Task: estimate the revTPSS result for orthorhombic YCo₄Ga (Cmmm).
Answer: ΔE_f -0.23 eV atom⁻¹

Q: What does MACE-MPA-0 (machine-learned potential) give for trigonal YHf₂N₃ (P3̄m1)?
A: The ΔE_f is -1.82 eV atom⁻¹.

Q: What does r²SCAN+rVV10 give for cubic Dy₃Ni₆Ga₂ (Im3̄m)?
A: The ΔE_f is -0.57 eV atom⁻¹.

Task: estimate the PET-OMAD-S (machine-learned potential) result for MgCN2 (R-3m).
Answer: ΔE_f -0.69 eV atom⁻¹
Measurements on it find a formation enthalpy of -60.3 kcal/mol (298 K).

Task: estimate the r²SCAN+D3(BJ) result for trigonal ordered AlTe₀.₅Se₀.₅ (P3̄m1).
Answer: ΔE_f -0.59 eV atom⁻¹

Task: estimate the r²SCAN+D4 result for trigonal Y₃C (P3̄m1).
Answer: ΔE_f -0.28 eV atom⁻¹

Q: What does r²SCAN give for hexagonal CeAuGe (P6₃/mmc)?
A: The ΔE_f is -0.90 eV atom⁻¹.

Task: estimate the r²SCAN result for Pr6Pd13Cd4 (Im-3m).
Answer: ΔE_f -0.77 eV atom⁻¹

Q: What does PBEsol give for T2-MgAl₂C₂?
A: The ΔE_f is -0.09 eV atom⁻¹.

Task: estimate the r²SCAN result for Mg2TiSiN4 (Pmn21).
Answer: ΔE_f -1.37 eV atom⁻¹

Task: estimate the r²SCAN result for tetragonal CaLa₃Zn₄ (P4/mmm).
Answer: ΔE_f -0.31 eV atom⁻¹

Q: What does HSE06 give for tetragonal SrYZn (I4/mmm)?
A: The ΔE_f is -0.10 eV atom⁻¹.

Q: What does r²SCAN give for Hf2ZrIr2In3 (Amm2)?
A: The ΔE_f is -0.70 eV atom⁻¹.

Q: What does PBEsol+D3(BJ) give for CuHg2GaTe4 (I-4) (remark: doubtful: it includes the strain energy of another functional's geometry)?
A: The ΔE_f is -0.11 eV atom⁻¹.

Q: What does r²SCAN+rVV10 give for monoclinic CsRbAuSb (P2₁/m)?
A: The ΔE_f is -0.60 eV atom⁻¹.

Task: estimate the HSE06 result for orthorhombic ordered Zr₀.₅Ti₁.₅Si (Fmm2) (remark: doubtful: it includes the strain energy of another functional's geometry).
Answer: ΔE_f -0.73 eV atom⁻¹

Task: estimate the r²SCAN+rVV10 result for triclinic AuICl₆ (P1̄).
Answer: ΔE_f -0.36 eV atom⁻¹

Task: estimate the SevenNet-0 (machine-learned potential) result for Ni2N (Pnnm) (remark: doubtful: it relaxed to a cell whose proportions differ from the given one's by over 8%).
Answer: ΔE_f 0.08 eV atom⁻¹

Task: estimate the r²SCAN result for monoclinic PbGd₂F₈ (C2/m).
Answer: ΔE_f -3.88 eV atom⁻¹

Task: estimate the r²SCAN+rVV10 result for tetragonal RhPdZnGa (P4mm).
Answer: ΔE_f -0.65 eV atom⁻¹

Q: What does PBE0 give for LiBa4Ta3O12 (P63mc)?
A: The ΔE_f is -3.09 eV atom⁻¹.

Q: What does SOGGA give for tetragonal BaMnRhP₂ (I4̄m2) (remark: doubtful: it includes the strain energy of another functional's geometry)?
A: The ΔE_f is -0.96 eV atom⁻¹.

Task: estimate the PBEsol result for hexagonal MgCu₆In (P6̄m2).
Answer: ΔE_f -0.03 eV atom⁻¹

Task: estimate the r²SCAN result for triclinic Ag₃Au₂ (P1̄).
Answer: ΔE_f -0.07 eV atom⁻¹

Task: estimate the r²SCAN+rVV10 result for orthorhombic Rb₂BeVS₄ (Fddd).
Answer: ΔE_f -1.30 eV atom⁻¹

Q: What does PET-OMat-S (machine-learned potential) give for InGa3P3As (R3m)?
A: The ΔE_f is -0.31 eV atom⁻¹.

Q: What does r²SCAN give for tetragonal SrTa₂O₆ (P4/mmm)?
A: The ΔE_f is -3.27 eV atom⁻¹.

Task: estimate the r²SCAN+rVV10 result for Ti5In2Sb (I4/mcm).
Answer: ΔE_f -0.27 eV atom⁻¹

Q: What does r²SCAN+U give for monoclinic PtTiF₄ (P2₁/m)?
A: The ΔE_f is -2.90 eV atom⁻¹.

Q: What does PBEsol give for tetragonal PtZnSi₄N₄ (P4₂/mcm)?
A: The ΔE_f is 0.70 eV atom⁻¹.

Task: estimate the SevenNet-0+D3(BJ) (machine-learned potential) result for Ba4Zn3F14 (P-62m).
Answer: ΔE_f -3.23 eV atom⁻¹

Q: What does PBEsol give for hexagonal RbBaBi (P6₃/mmc)?
A: The ΔE_f is -0.74 eV atom⁻¹.